According to r²SCAN+rVV10, a-Si0.303B0.169N0.528:H (11 at.% H, mass density 2.156 g cm⁻³) (remark: a learned potential made the glass) has an elastic modulus (E) of 143 GPa, a bond length (mean) of 1.680 Å, an energy of formation ΔE_f of -0.867 eV/atom and a hydrostatic pressure P of -4.2 GPa. According to HSE12, Eu2PBr in R-3m has a largest atomic spin magnetic moment of 6.723 Bohr magnetons. According to r²SCAN+rVV10, Tl3Bi2PuTe6 in C2/m has a magnetization M of 0.00 μ_B/atom. According to r²SCAN+rVV10, P2/c MgWO4(110) on I-42d CuBS2(101) has a work of separation of 0.581 J m-2, a shortest film–substrate distance of 1.94 Å and a dipole potential step across the interface of 0.327 eV. At the DFT-r2SCAN level, Sr3Zn4Ga2 in C2/m shows a C46 of -1.4 GPa. According to DFT-r2SCAN, a neutral N vacancy in LiN3 in C2/m (site 4i at 0.38 0 0.26, N-rich) has an unrelaxed formation energy E_f of 0.94 eV and a net moment change of 1 Bohr magnetons. According to DFT-r2SCAN, Y2PdSn in P21/m has a V_zz(Pd) of 13.0 ×10²¹ V/m², an asymmetry parameter η of the Pd EFG tensor of 0.35, a size of the Pd NMR quadrupolar coupling C_Q of 207 MHz, a highest nuclear quadrupole resonance frequency of palladium of 60.7 MHz, a V_zz(Sn) of -4.02 ×10²¹ V/m² and an asymmetry parameter η of the Sn EFG tensor of 0.16. According to MACE-MPA-0 (machine-learned potential), Ag2SnH6 in P-3m1 (remark: without LO-TO splitting) has an ω_max(Γ) of 1648 cm^-1. According to r²SCAN+U, BaSr2Mn2Si4O14 in C2 has a square root of the per-axis mean-square displacement (MSD) of Ba at 298 K of 0.085 Å, a square root of the per-axis mean-square displacement (MSD) of Sr at 298 K of 0.080 Å, a square root of the per-axis mean-square displacement (MSD) of Mn at 298 K of 0.071 Å, a square root of the per-axis mean-square displacement (MSD) of Si at 298 K of 0.069 Å and a square root of the per-axis mean-square displacement (MSD) of O at 298 K of 0.088 Å. According to DFT-r2SCAN, MgRh2SnO6 in R3 has a C15 of -2.5 GPa. According to WC, MgFe3O4 in Pm-3m (120° spin structure) has a density of states within about 0.2 eV of the Fermi energy of 0.876 states/eV per atom, a largest atomic spin magnetic moment of 3.333 Bohr magnetons and a relative energy ΔE (FM start = 0) of 169.7 meV per Fe atom. According to DFT-r2SCAN, K3ScF6 in P21/c has a hole effective mass at 2 degrees from the direction perpendicular to the ab plane of 19 m_e and a hole effective mass along b of 26 m_e. At the r²SCAN+U level, MnPdTeO6 in P-31c (T = 600 K) shows a cubic anharmonic force as a percentage of the harmonic force at classical thermal displacements of 19, a four-phonon share of heat-carrying phonon scattering in per cent of 9 and a tunnelling contribution as a percentage of thermal conductivity of 6. According to DFT-r2SCAN, KSn4(PO4)3 in R3c (remark: signs depend on the cell's orientation) has an electronic EO coefficient r13^el of 0.47 pm/V, an electronic EO coefficient r51^el of 0.48 pm/V, an electronic EO coefficient r33^el of -0.10 pm/V and an electronic EO coefficient r22^el of 0.01 pm/V. At the DFT-r2SCAN level, CrFe3Ir12 in P4/mmm shows a theoretical band-gap energy (incl. SOC) of 0.00 eV. At the DFT-r2SCAN level, Heusler Pd2MnIn shows a Pd 4d orbital occupancy per atom of 9.4, a normalized first moment of the occupied Pd 4d projected density of states about E_F of -3.31 eV, a Mn 3d orbital occupancy per atom of 5.4, a normalized first moment of the occupied Mn 3d projected density of states about E_F of -3.40 eV, an In 5s orbital occupancy per atom of 1.2 and a normalized first moment of the occupied In 5s projected density of states about E_F of -6.47 eV.